formula & space group & case & theory & remark & result \\
\hline
CuZn3InS5 & P1 & Cu on Zn's site, site 1a at 0.99 0.4 0.79 & r2SCAN with HSE06 band edges & further charges may be stable & zero-phonon line (ZPL) for electron capture at q = 0 1.59 eV; relaxation energy for electron capture in charge state 0 0.16 eV; mean phonon energy of the q → q − 1 electron-capture transition with q = 0 28 meV; lower bound on the electron–phonon coupling strength (Huang–Rhys S) for electron capture at defect charge 0 5.7; classical ΔE$_b$ for nonradiative electron capture at charge 0 3.16 eV; luminescence peak if a centre of charge 0 captures an electron radiatively 1.43 eV \\
MgZnSe2 & Pmn21 & Li on Mg's site & r2SCAN+rVV10 with HSE06 band edges & further charges may be stable & zero-phonon line (ZPL) for electron capture at q = 0 2.44 eV; relaxation energy for electron capture in charge state 0 0.49 eV; mean phonon energy of the q → q − 1 electron-capture transition with q = 0 30 meV; lower bound on the electron–phonon coupling strength (Huang–Rhys S) for electron capture at defect charge 0 16.6; classical ΔE$_b$ for nonradiative electron capture at charge 0 1.94 eV; luminescence peak if a centre of charge 0 captures an electron radiatively 1.95 eV \\
In$_3$AlSb$_4$ & I$\bar{4}$2m & Sb-on-Al antisite defect (SbAl) & r2SCAN+rVV10 with HSE06 band edges & - & zero-phonon line (ZPL) for electron capture at q = +2 0.49 eV; relaxation energy for electron capture in charge state +2 0.11 eV; mean phonon energy of the q → q − 1 electron-capture transition with q = +2 17 meV; lower bound on the electron–phonon coupling strength (Huang–Rhys S) for electron capture at defect charge +2 6.7; classical ΔE$_b$ for nonradiative electron capture at charge +2 0.33 eV; luminescence peak if a centre of charge +2 captures an electron radiatively 0.38 eV \\
CaV$_2$O$_6$ & C2/m & N incorporated on the O sublattice (N$_{\mathrm{O}}$), 4i Wyckoff site with reduced coordinates (0.25, 0, 0.4) & r2SCAN with HSE06 band edges & further charges may be stable & zero-phonon line (ZPL) for hole capture at q = -1 2.28 eV; Franck-Condon shift d$_{FC}$ for capture of a hole by a center of charge -1 0.85 eV; average phonon energy for hole capture in charge state -1 65 meV; lower bound on the Huang–Rhys factor S for hole capture in charge state -1 13.2; crossing-point barrier for nonradiative multiphonon hole capture by the center in charge state -1 0.60 eV; peak emission energy E$_{em}$ for hole capture at charge -1 (if radiative) 1.43 eV \\
Ba2MgC6O6N6 & R-3 & Ba on Mg's site & r2SCAN with HSE06 band edges & - & zero-phonon line (ZPL) for electron capture at q = +1 4.98 eV; relaxation energy for electron capture in charge state +1 1.16 eV; mean phonon energy of the q → q − 1 electron-capture transition with q = +1 110 meV; classical ΔE$_b$ for nonradiative electron capture at charge +1 3.17 eV; luminescence peak if a centre of charge +1 captures an electron radiatively 3.83 eV; FWHM at room temperature of the luminescence from electron capture by a centre of charge +1 0.85 eV \\
BeSiAsP & Cc & O incorporated on the As sublattice (OAs) & r2SCAN with HSE06 band edges & - & zero-phonon line (ZPL) for hole capture at q = 0 1.18 eV; Franck-Condon shift d$_{FC}$ for capture of a hole by a center of charge 0 0.94 eV; average phonon energy for hole capture in charge state 0 21 meV; lower bound on the Huang–Rhys factor S for hole capture in charge state 0 44.6; crossing-point barrier for nonradiative multiphonon hole capture by the center in charge state 0 0.02 eV \\
CaGe4O9 & C2 & Ca on Ge's site, site 4c at 0.22 0.29 0.32 & r2SCAN with HSE06 band edges & further charges may be stable & zero-phonon line (ZPL) for electron capture at q = -1 3.08 eV; relaxation energy for electron capture in charge state -1 2.27 eV; mean phonon energy of the q → q − 1 electron-capture transition with q = -1 42 meV; classical ΔE$_b$ for nonradiative electron capture at charge -1 0.07 eV \\
PbAs$_2$O$_6$ & P$\bar{3}$1m & F incorporated on the O sublattice (FO) & r2SCAN with HSE06 band edges & - & zero-phonon line (ZPL) for hole capture at q = -1 2.50 eV; Franck-Condon shift d$_{FC}$ for capture of a hole by a center of charge -1 1.46 eV; average phonon energy for hole capture in charge state -1 54 meV; lower bound on the Huang–Rhys factor S for hole capture in charge state -1 27.1; crossing-point barrier for nonradiative multiphonon hole capture by the center in charge state -1 0.19 eV; peak emission energy E$_{em}$ for hole capture at charge -1 (if radiative) 1.04 eV \\
Sr$_3$AlP$_3$ & Cmce & missing Sr atom (VSr), crystallographic site 8f, atomic coordinates (0, 0.17, 0.15) & r2SCAN+rVV10 with HSE06 band edges & - & zero-phonon line (ZPL) for electron capture at q = -1 1.10 eV; relaxation energy for electron capture in charge state -1 0.34 eV; mean phonon energy of the q → q − 1 electron-capture transition with q = -1 28 meV; lower bound on the electron–phonon coupling strength (Huang–Rhys S) for electron capture at defect charge -1 12.1; classical ΔE$_b$ for nonradiative electron capture at charge -1 0.42 eV; luminescence peak if a centre of charge -1 captures an electron radiatively 0.76 eV \\
corundum-type Mg$_4$Ta$_2$O$_9$ & P$\bar{3}$c1 & Mg interstitial (Mg$_{\mathrm{i}}$) & HSE06 & further charges may be stable & zero-phonon line (ZPL) for hole capture at q = +1 5.09 eV; Franck-Condon shift d$_{FC}$ for capture of a hole by a center of charge +1 1.27 eV; average phonon energy for hole capture in charge state +1 73 meV; lower bound on the Huang–Rhys factor S for hole capture in charge state +1 17.4; crossing-point barrier for nonradiative multiphonon hole capture by the center in charge state +1 2.85 eV; peak emission energy E$_{em}$ for hole capture at charge +1 (if radiative) 3.81 eV \\
Li$_8$PbO$_6$ & R$\bar{3}$ & Al incorporated on the Pb sublattice (AlPb) & r2SCAN with HSE06 band edges & further charges may be stable & zero-phonon line (ZPL) for electron capture at q = 0 2.44 eV; relaxation energy for electron capture in charge state 0 1.42 eV; mean phonon energy of the q → q − 1 electron-capture transition with q = 0 65 meV; lower bound on the electron–phonon coupling strength (Huang–Rhys S) for electron capture at defect charge 0 21.8; classical ΔE$_b$ for nonradiative electron capture at charge 0 0.19 eV; luminescence peak if a centre of charge 0 captures an electron radiatively 1.03 eV \\
orthorhombic BaSi$_2$O$_5$ & - & Al incorporated on the Si sublattice (AlSi) & r2SCAN with HSE06 band edges & - & zero-phonon line (ZPL) for electron capture at q = 0 4.92 eV; relaxation energy for electron capture in charge state 0 1.50 eV; mean phonon energy of the q → q − 1 electron-capture transition with q = 0 60 meV; lower bound on the electron–phonon coupling strength (Huang–Rhys S) for electron capture at defect charge 0 24.8; luminescence peak if a centre of charge 0 captures an electron radiatively 3.43 eV \\
zincite (ZnO) & - & interstitial Cu (Cu$_{\mathrm{i}}$) & DD-RSH-CAM & - & zero-phonon line (ZPL) for hole capture at q = +1 2.73 eV; average phonon energy for hole capture in charge state +1 37 meV \\
Hf2TiS6 & C2/m & Cl on S's site, site 4i at 0.37 0 0.98 & r2SCAN+rVV10 with HSE06 band edges & further charges may be stable & zero-phonon line (ZPL) for hole capture at q = 0 1.04 eV \\
rhombohedral BaTiO$_3$ & - & La incorporated on the Ti sublattice (LaTi) & HSE06 & further charges may be stable & zero-phonon line (ZPL) for electron capture at q = 0 3.65 eV; relaxation energy for electron capture in charge state 0 1.28 eV; mean phonon energy of the q → q − 1 electron-capture transition with q = 0 52 meV; lower bound on the electron–phonon coupling strength (Huang–Rhys S) for electron capture at defect charge 0 24.7; classical ΔE$_b$ for nonradiative electron capture at charge 0 1.09 eV; luminescence peak if a centre of charge 0 captures an electron radiatively 2.37 eV \\
orthorhombic LaScO$_3$ & - & missing O atom (VO), 4c (0.47, 0.25, 0.6) & r2SCAN with HSE06 band edges & further charges may be stable & zero-phonon line (ZPL) for hole capture at q = +1 3.19 eV; Franck-Condon shift d$_{FC}$ for capture of a hole by a center of charge +1 0.83 eV; average phonon energy for hole capture in charge state +1 54 meV; lower bound on the Huang–Rhys factor S for hole capture in charge state +1 15.3; crossing-point barrier for nonradiative multiphonon hole capture by the center in charge state +1 1.67 eV; peak emission energy E$_{em}$ for hole capture at charge +1 (if radiative) 2.36 eV \\
Ba2Y2O5 & C2/m & N on O's site, site 4i at 0.34 0 0.62 & r2SCAN with HSE06 band edges & - & zero-phonon line (ZPL) for electron capture at q = 0 2.52 eV; relaxation energy for electron capture in charge state 0 0.98 eV; mean phonon energy of the q → q − 1 electron-capture transition with q = 0 45 meV; lower bound on the electron–phonon coupling strength (Huang–Rhys S) for electron capture at defect charge 0 21.6; luminescence peak if a centre of charge 0 captures an electron radiatively 1.55 eV \\
ZrO$_2$ & Pca2$_1$ & Nb incorporated on the Zr sublattice (NbZr) & r2SCAN with HSE06 band edges & - & zero-phonon line (ZPL) for hole capture at q = 0 3.84 eV; Franck-Condon shift d$_{FC}$ for capture of a hole by a center of charge 0 0.88 eV; average phonon energy for hole capture in charge state 0 75 meV; lower bound on the Huang–Rhys factor S for hole capture in charge state 0 11.7; peak emission energy E$_{em}$ for hole capture at charge 0 (if radiative) 2.96 eV \\
Mg2Al2Se5 & P-3m1 & interstitial Se & r2SCAN+rVV10 with HSE06 band edges & - & zero-phonon line (ZPL) for electron capture at q = +1 1.31 eV; relaxation energy for electron capture in charge state +1 0.40 eV; mean phonon energy of the q → q − 1 electron-capture transition with q = +1 38 meV; classical ΔE$_b$ for nonradiative electron capture at charge +1 0.51 eV; luminescence peak if a centre of charge +1 captures an electron radiatively 0.91 eV; FWHM at room temperature of the luminescence from electron capture by a centre of charge +1 0.37 eV \\
Y3ScO6 & Ia-3 & O vacancy & r2SCAN with HSE06 band edges & - & zero-phonon line (ZPL) for hole capture at q = +1 3.05 eV; Franck-Condon shift d$_{FC}$ for capture of a hole by a center of charge +1 0.92 eV; average phonon energy for hole capture in charge state +1 51 meV; lower bound on the Huang–Rhys factor S for hole capture in charge state +1 17.9; crossing-point barrier for nonradiative multiphonon hole capture by the center in charge state +1 1.23 eV; peak emission energy E$_{em}$ for hole capture at charge +1 (if radiative) 2.13 eV \\
CdSO₄·H₂O & P2₁/c & nitrogen atom occupying an oxygen lattice site, crystallographic site 4e, x/a = 0.28, y/b = 0.1, z/c = 0.23 & r2SCAN with HSE06 band edges & - & zero-phonon line (ZPL) for electron capture at q = 0 3.50 eV; relaxation energy for electron capture in charge state 0 1.29 eV; mean phonon energy of the q → q − 1 electron-capture transition with q = 0 91 meV; classical ΔE$_b$ for nonradiative electron capture at charge 0 0.95 eV; luminescence peak if a centre of charge 0 captures an electron radiatively 2.21 eV; FWHM at room temperature of the luminescence from electron capture by a centre of charge 0 0.83 eV \\
Li$_3$NbO$_4$ & P2/c & Li interstitial (Li$_{\mathrm{i}}$) & r2SCAN with HSE06 band edges & further charges may be stable & zero-phonon line (ZPL) for hole capture at q = 0 4.37 eV; Franck-Condon shift d$_{FC}$ for capture of a hole by a center of charge 0 1.26 eV; average phonon energy for hole capture in charge state 0 66 meV; lower bound on the Huang–Rhys factor S for hole capture in charge state 0 19.1; crossing-point barrier for nonradiative multiphonon hole capture by the center in charge state 0 1.92 eV; peak emission energy E$_{em}$ for hole capture at charge 0 (if radiative) 3.11 eV \\
rutile SnO2 & P42/mnm & Ga on Sn's site & r2SCAN with HSE06 band edges & further charges may be stable & zero-phonon line (ZPL) for electron capture at q = 0 1.89 eV; relaxation energy for electron capture in charge state 0 0.98 eV; mean phonon energy of the q → q − 1 electron-capture transition with q = 0 55 meV; lower bound on the electron–phonon coupling strength (Huang–Rhys S) for electron capture at defect charge 0 17.9; classical ΔE$_b$ for nonradiative electron capture at charge 0 0.21 eV; luminescence peak if a centre of charge 0 captures an electron radiatively 0.91 eV \\
InSbSe & Cm & Sb vacancy, site 2a at 0.68 0 0.56 & r2SCAN+rVV10 with HSE06 band edges & - & zero-phonon line (ZPL) for hole capture at q = -1 0.95 eV; Franck-Condon shift d$_{FC}$ for capture of a hole by a center of charge -1 0.14 eV; average phonon energy for hole capture in charge state -1 16 meV; crossing-point barrier for nonradiative multiphonon hole capture by the center in charge state -1 1.24 eV; peak emission energy E$_{em}$ for hole capture at charge -1 (if radiative) 0.82 eV; free-to-bound emission linewidth at room temperature (hole capture in charge state -1) 0.20 eV \\
CdZn$_3$Te$_4$ & P$\bar{4}$3m & Co incorporated on the Zn sublattice (CoZn) & r2SCAN+rVV10 with HSE06 band edges & - & zero-phonon line (ZPL) for hole capture at q = -1 1.38 eV; Franck-Condon shift d$_{FC}$ for capture of a hole by a center of charge -1 0.16 eV; average phonon energy for hole capture in charge state -1 16 meV; lower bound on the Huang–Rhys factor S for hole capture in charge state -1 9.9; crossing-point barrier for nonradiative multiphonon hole capture by the center in charge state -1 2.34 eV; peak emission energy E$_{em}$ for hole capture at charge -1 (if radiative) 1.22 eV \\
BiB$_3$O$_6$ & Pca2$_1$ & missing B atom (VB), 4a (0.0, 0.82, 0.08) & r2SCAN with HSE06 band edges & further charges may be stable & zero-phonon line (ZPL) for electron capture at q = -1 3.73 eV \\
ThNF & R-3m & C on N's site & r2SCAN with HSE06 band edges & - & zero-phonon line (ZPL) for electron capture at q = 0 2.41 eV; relaxation energy for electron capture in charge state 0 0.56 eV; mean phonon energy of the q → q − 1 electron-capture transition with q = 0 53 meV; luminescence peak if a centre of charge 0 captures an electron radiatively 1.85 eV \\
Ag$_8$GeS$_6$ & Pna2$_1$ & Fe incorporated on the Ge sublattice (FeGe) & r2SCAN with HSE06 band edges & further charges may be stable & zero-phonon line (ZPL) for electron capture at q = 0 0.84 eV; relaxation energy for electron capture in charge state 0 0.18 eV; mean phonon energy of the q → q − 1 electron-capture transition with q = 0 27 meV; classical ΔE$_b$ for nonradiative electron capture at charge 0 0.61 eV; luminescence peak if a centre of charge 0 captures an electron radiatively 0.66 eV; FWHM at room temperature of the luminescence from electron capture by a centre of charge 0 0.24 eV \\
chalcopyrite InGaP$_2$ & - & Mn incorporated on the Ga sublattice (MnGa) & r2SCAN with HSE06 band edges & further charges may be stable & zero-phonon line (ZPL) for electron capture at q = 0 1.29 eV \\
ZnBeSe$_2$ & I$\bar{4}$2d & Zn-on-Se antisite defect (ZnSe) & r2SCAN with HSE06 band edges & - & zero-phonon line (ZPL) for hole capture at q = 0 1.81 eV; Franck-Condon shift d$_{FC}$ for capture of a hole by a center of charge 0 0.71 eV; average phonon energy for hole capture in charge state 0 28 meV; crossing-point barrier for nonradiative multiphonon hole capture by the center in charge state 0 0.42 eV; peak emission energy E$_{em}$ for hole capture at charge 0 (if radiative) 1.10 eV; free-to-bound emission linewidth at room temperature (hole capture in charge state 0) 0.47 eV \\
GeAsSe & Pnna & P incorporated on the Se sublattice (PSe) & HSE06 & - & zero-phonon line (ZPL) for hole capture at q = -1 1.17 eV; Franck-Condon shift d$_{FC}$ for capture of a hole by a center of charge -1 0.19 eV; average phonon energy for hole capture in charge state -1 29 meV; lower bound on the Huang–Rhys factor S for hole capture in charge state -1 6.7; crossing-point barrier for nonradiative multiphonon hole capture by the center in charge state -1 1.26 eV; peak emission energy E$_{em}$ for hole capture at charge -1 (if radiative) 0.98 eV \\
GaF$_3$ & R$\bar{3}$c & S incorporated on the F sublattice (SF) & r2SCAN with HSE06 band edges & further charges may be stable & zero-phonon line (ZPL) for hole capture at q = -1 5.62 eV; Franck-Condon shift d$_{FC}$ for capture of a hole by a center of charge -1 1.42 eV; average phonon energy for hole capture in charge state -1 51 meV; lower bound on the Huang–Rhys factor S for hole capture in charge state -1 27.8; crossing-point barrier for nonradiative multiphonon hole capture by the center in charge state -1 3.10 eV; peak emission energy E$_{em}$ for hole capture at charge -1 (if radiative) 4.20 eV \\